Calculated properties

Crystal, Space group, Theory, Remark, Total magnetic moment [μB per formula unit]
hafnium palladium arsenide (HfPdAs), "P-62m, #189", r2SCAN meta-GGA, -, 0.00
Ag2Ni2O7Si2, "Ama2, #40", PBE+U, another spin order may be lower, 4.00
cesium sodium europium bromide (Cs2NaEuBr6), "Fm-3m, #225", r2SCAN+rVV10, -, 0.00
intermetallic CaLa2Pd, "Cmcm, #63", r2SCAN meta-GGA, -, 0.79
InTaF8, R-3m, r2SCAN+rVV10, -, 0.00
intermetallic Cs4Pb9, "I4mm, #107", GGA-PBE, -, 0.00
barium gallium telluride (BaGa2Te4), "C222, #21", r2SCAN+rVV10, -, 0.00
AlSn2Ge2, I-4, r2SCAN+rVV10, -, 0.00
copper zinc gallium telluride (CuZn2GaTe4), "I-42m, #121", HSEsol, -, 0.00
silver beryllium tin telluride (Ag2BeSnTe4), "I-42m, #121", r2SCAN meta-GGA, -, 0.00
Cl3CrFTl2, "Immm, #71", GGA-PBEsol, doubtful: it relaxed to a cell whose proportions differ from the given one's by over 8%; another spin order may be lower, 4.0
intermetallic Mn2FeIn, "F-43m, #216", mBEEF, not the ground state, 10.57
SeTe, "P1, #1", r2SCAN+rVV10, -, 0.00
lithium indium selenide (LiIn5Se8), "P-42m, #111", r2SCAN meta-GGA, -, 0.00
cesium potassium platinum selenide (CsKPt3Se4), "Fmm2, #42", r2SCAN+rVV10, -, 0.00
GeLaO6Sb, "P312, #149", r2SCAN+rVV10, -, 0.00
intermetallic VCu3, "P63/mmc, #194", r2SCAN meta-GGA, -, 0.00
Lu2WO6, P2/c, r2SCANh, -, 0.00
Al3Fe4GaIr4Mn4, "P-43m, #215", r2SCAN meta-GGA, another spin order may be lower, 27.83
zinc-blende InP, -, HSE06+D3, -, 0.00
lithium molybdenum oxide (LiMo2O4), "P-1, #2", r2SCAN meta-GGA, -, 0.00
intermetallic Rb3Hg2, "Immm, #71", r2SCAN meta-GGA, -, 0.00
intermetallic Ca2Pd5Bi3, "Cmc21, #36", r2SCAN+rVV10, -, 0.00
intermetallic CaScIr, "P4/nmm, #129", r2SCAN meta-GGA, -, 0.00